formula; space group; case; functional; formation energy with Fermi level in mid gap [eV]
Ba2TiSnO6; Fm-3m; Sn on Ti's site, in the growth that favours it most; r2SCAN with HSE06 band edges; 0.15